DFT results

- Ba$_{4}$Zn$_{2}$AsP$_{3}$ (Cm): r2SCAN meta-GGA volume of the unit cell 584.0 Å³, number of formula units Z 2
- LuBi$_{2}$O$_{4}$Cl (P4/mmm): rev-vdW-DF2 unit cell volume (8 atoms) 131.8 Å³
- ScNbN2 (R-3m): GGA-PBEsol unit-cell volume (hexagonal axes, Z = 3) 127.9 Å³, volume per atom 10.66 Å³
- ZrMo$_{2}$O$_{8}$ (zirconium(IV) molybdate) (C2/m): r2SCAN+rVV10 unit cell volume (Z = 2) 313.9 Å³
- calcite-type gallium orthoborate: r2SCAN+rVV10 volume of the unit cell (hexagonal axes) 255.3 Å³, number of formula units Z 6
- Cd$_{2}$HgZnTe$_{4}$ (Cm): Stillinger-Weber (force field) volume of the unit cell 518.7 Å³, number of atoms in the cell 16
- KAuTeSe$_{2}$ (C2/c): PBEsol+D3 cell volume (Z = 4) 537.0 Å³
- BaSiClF$_{5}$ (I4mm): GGA-PBEsol volume of the conventional unit cell 338.8 Å³, number of atoms in the cell 16
- Hg$_{2}$Zn$_{3}$SeTe$_{4}$ (Imm2): Stillinger-Weber (force field) conventional cell volume 585.0 Å³, number of atoms in the cell 20
- AlTi$_{2}$O$_{5}$ (Cmcm): r2SCAN+U unit-cell volume (32 atoms) 349.1 Å³
- Sn3Ge2Si3 (P3m1): AM05 volume of the conventional unit cell 207.9 Å³, number of formula units Z 1
- MgAl2SiO6 (P-3m1): r2SCAN+D3(BJ) volume of the unit cell 99.32 Å³, number of atoms in the cell 10
- Mo$_{2}$PtNi (I4/mmm): PET-OMat-S (machine-learned potential) unit-cell volume 114.4 Å³, number of formula units Z 2, volume per atom 14.30 Å³
- CSi$_{3}$ (C2/m): PET-MAD-S 1.6 (machine-learned potential) cell volume V 233.4 Å³, number of atoms in the cell 16, volume per atom 14.59 Å³
- Sr$_{2}$Mg$_{3}$Se$_{5}$ (R$\bar{3}$m): r2SCAN+rVV10 unit-cell volume (hexagonal axes) 722.4 Å³, number of atoms in the cell 30, volume per atom 24.08 Å³
- ordered K$_{0.5}$Rb$_{0.5}$F$_{2}$ (Cmmm): GGA-PBEsol cell volume 210.5 Å³, number of atoms in the cell 12
- AgCuAl3 (I4mm): r2SCAN meta-GGA conventional cell volume 151.0 Å³, number of atoms in the cell 10, volume per atom 15.10 Å³
- Pt2Au3 (I4/mmm): OFR2 unit-cell volume (10 atoms) 162.7 Å³, volume per atom 16.27 Å³
- LiTa$_{3}$O$_{8}$ (C2/c): r2SCAN meta-GGA volume of the unit cell 550.1 Å³, number of atoms in the cell 48
- KScI4 (C2/c): r2SCAN+rVV10 unit-cell volume 1184 Å³, number of formula units Z 4, volume per atom 49.32 Å³
- La8Co3Pd (R-3m): MACE-MPA-0 (machine-learned potential) cell volume (hexagonal axes) 1107 Å³, number of formula units Z 3
- Ta$_{2}$IrO$_{6}$ (P$\bar{3}$m1): rMS-RPBEl volume of the conventional unit cell 95.11 Å³, number of formula units Z 1
- Na$_{3}$In$_{3}$Se$_{2}$S$_{4}$ (C2/m): r2SCAN meta-GGA unit cell volume (Z = 2) 531.8 Å³
- ZrO2 (P42/nmc): rev-vdW-DF2 unit cell volume 68.65 Å³, number of atoms in the cell 6
- RbK₂Y₃Pt₁₂ (P3̄m1): r2SCAN meta-GGA unit cell volume (Z = 2) 700.2 Å³
- Li$_{3}$AlF$_{6}$ (lithium aluminum hexafluoride) (R$\bar{3}$): GGA-PBEsol conventional cell volume (hexagonal axes) 288.9 Å³, number of atoms in the cell 30, volume per atom 9.630 Å³
- Ti$_{2}$W$_{3}$ (R$\bar{3}$m): SevenNet-0 (machine-learned potential) conventional cell volume (hexagonal axes, 15 atoms) 240.9 Å³, volume per atom 16.06 Å³
- K$_{4}$CdAs$_{2}$ (R$\bar{3}$m): PBE+D3 volume of the conventional unit cell (hexagonal axes, 21 atoms) 815.6 Å³
- Ca$_{2}$Mn$_{2}$SiO$_{7}$ (P2$_{1}$): PBE+U unit cell volume (24 atoms) 312.0 Å³
- hexagonal close-packed elemental rhodium: GGA-PBEsol unit-cell volume 27.34 Å³, number of atoms in the cell 2
- Ta₂MoCO₂ (Pm): r2SCAN+D3(BJ) unit-cell volume 69.16 Å³, number of formula units Z 1
- La2InTe (Cmcm): PET-OMAD-S (machine-learned potential) volume of the conventional unit cell (Z = 4) 517.9 Å³